DFT results

1. Sc4PS4 (I4/m): SevenNet-0 (machine-learned potential) lowest optical phonon at the zone centre (negative if imaginary) 125.8 cm⁻¹
2. YBiO3 (R3c), electrons: r²SCAN + spin-orbit coupling highest power factor over relaxation time (300 K) 11 ×10¹⁰ W/(m K² s), highest power factor over relaxation time (600 K) 24 ×10¹⁰ W/(m K² s), highest power factor over relaxation time (900 K) 32 ×10¹⁰ W/(m K² s)
3. CsSr2GdSn12O16 (No. 143): r²SCAN (remark: the magnetic order is undecided) largest atomic moment 6.87 μB, magnetisation 0.13 T, lead of parallel spins over the best other order 0.0 meV per magnetic atom
4. Ga2Al5P4Sb3 (R3m), +1.5% biaxial strain in the (11-20) plane: r²SCAN lowest optical phonon at the zone centre (negative if imaginary) 36.65 cm⁻¹